{"formula": "TiScCN", "sg": "R3m", "xc": "GGA-PBEsol", "logarithmically averaged phonon energy ħω_log [meV]": 42.3, "λ × mean-squared phonon energy [meV²]": 589}